{"formula": "Ba₂Zn₃Al", "sg": "Cm, No. 8", "xc": "r²SCAN", "energy above hull [meV/atom]": 30, "cohesive energy [eV/atom]": 2.24, "states at Fermi level [per eV per atom]": 0.69, "unenhanced Sommerfeld coefficient [mJ/(mol K²)]": 9.78, "density [g/cm³]": 5.01}
{"formula": "Y₄Pd₃Au", "sg": "Pmm2, No. 25", "xc": "r²SCAN", "energy above hull [meV/atom]": 0.0, "cohesive energy [eV/atom]": 4.96, "states at Fermi level [per eV per atom]": 0.62, "unenhanced Sommerfeld coefficient [mJ/(mol K²)]": 11.76, "density [g/cm³]": 7.97, "formation energy with spin-orbit coupling [eV/atom]": -0.940}